DFT results

1. SbTeO3Cl (No. 62): r²SCAN+rVV10 conduction-band effective mass 1.10 m₀
2. Sn2Sc5Sb2 (No. 64): r2SCAN logarithmic volume derivative of the magnetic moment -0.38, bulk modulus (K) 73.5 GPa
3. RuMnKO6 (No. 149): r²SCAN shifted to the HSE06 gap n(E ⊥ c) at 589 nm 4.25, refractive index along the c axis at 589 nm 2.47
4. α-silver metavanadate: r²SCAN with spin–orbit coupling SOC-induced valence-band spin splitting 0.00 meV, linear-in-k valence-band spin-splitting parameter 0.00 eV Å, conduction-band spin splitting 0.00 meV, conduction band spin splitting parameter α_c 0.00 eV Å
5. MgSc3O (No. 47): r2SCAN stiffness coefficient c44 70.7 GPa, stiffness coefficient c55 21.1 GPa, stiffness coefficient c66 76.3 GPa
6. ZnCoO5P (No. 2): r²SCAN+U shifted to the HSE06 gap zero-frequency electronic refractive index 1.98, high-frequency relative permittivity 3.93, real part of the complex refractive index at 589 nm 2.09, birefringence Δn at long wavelengths 0.393, refractive-index anisotropy at 589 nm 0.554, Abbe value 9.2
7. TiNi2Si (No. 225): r2SCAN calculated density 6.78 g/cc, decomposition energy ΔE_d (compound minus competing phases) 109 meV per atom, atomisation energy per atom 5.30 eV per atom, density of states at the Fermi energy 0.54 per eV per atom
8. FePd2 (Immm): r2SCAN unscreened Drude plasma energy 6.11 eV, smallest eigenvalue of the unscreened plasma frequency tensor 5.58 eV, plasmonic FOM (−Re ε/Im ε) at 633 nm 0.17, total solar absorptance of an opaque surface 35 %, light transmittance τ_v of a 10 nm layer 15 %, spectral width of the hyperbolic regime 0.00 eV
9. β-tellurium dioxide (No. 61): r²SCAN+rVV10 frequency of the highest phonon mode 724 1/cm, frequency of the highest longitudinal optical (LO) mode at the Γ point 720 1/cm, first moment of the normalized phonon density of states 348 1/cm, Debye temperature Θ_D based on the mean phonon frequency ⟨ω⟩ 668 K, width of the widest forbidden frequency range between phonon bands 21 1/cm, zero-point energy correction 64.8 meV per atom; vs observed: TeO2 (tetragonal, P41212): Debye temperature 250.5 K (293 K, from elastic constants, Hill average of measured single-crystal constants)
10. Cd2Cs2AsP (No. 99): HSE06 theoretical energy gap 0.9 eV
11. SnAg2BaSe3S (No. 1): r²SCAN with spin–orbit coupling (remark: The undoped crystal's own electrons and holes change the coefficient by 10 μV/K or more up to 10¹⁸ per cm³ at 600 K and up to 10¹⁹ at 900 K, and the second set's often at heavier doping and lower temperature too. Those values hang on the gap, and on giving electrons and holes the same relaxation time. r2SCAN usually makes a gap too narrow. HSE06 gives these bands a gap of 0.98 eV) undoped Seebeck coefficient at 300 K in the density-of-states scattering model -368 μV/K, undoped Seebeck coefficient at 600 K in the density-of-states scattering model -187 μV/K, undoped Seebeck coefficient at 900 K in the density-of-states scattering model -82 μV/K
12. Ti2AlN (0001) [P6_3/mmc] on copper niobium sulfide (110) [P-43m]: r²SCAN+rVV10 smallest cross-interface atomic separation 2.34 Å
13. ZnBaAs2 (No. 139): r²SCAN+rVV10 position of the reflectivity dip 630 nm, reflectance at the dip 20 %
14. Au2GeBi2 (No. 2): r2SCAN electric field gradient V_zz at Ge 3.59 ×10²¹ V/m², η of the EFG at Ge 0.92, magnitude of the Ge quadrupole coupling constant 17.0 MHz, max. NQR freq. (Ge) 2.63 MHz
15. Tl2AgScF6 (Fm-3m): r2SCAN number of 6s electrons per thallium atom in filled states 1.9, centre of gravity of the occupied Tl 6s states with respect to the top of the valence band -3.58 eV, number of 6p electrons per thallium atom in filled states 0.4, centre of gravity of the occupied Tl 6p states with respect to the top of the valence band -4.29 eV, number of 4d electrons per silver atom in filled states 9.9, centre of gravity of the occupied Ag 4d states with respect to the top of the valence band -0.70 eV
16. hexagonal BiRb3: r²SCAN with spin–orbit coupling (remark: The undoped crystal's own electrons and holes change the coefficient by 10 μV/K or more up to 10²⁰ per cm³ at 300 K, up to 10²¹ at 600 K and up to 10²¹ at 900 K, and the second set's often at heavier doping and lower temperature too. Those values, of which some even have their sign reversed, hang on the overlap, and on giving electrons and holes the same relaxation time. r2SCAN can close a real gap. HSE06 gives these bands no gap) S_a (undoped, 300 K) -54 μV/K, S_a (undoped, 600 K) -70 μV/K, S_a (undoped, 900 K) -82 μV/K, S_c (undoped, 600 K) -69 μV/K, S_c (undoped, 900 K) -78 μV/K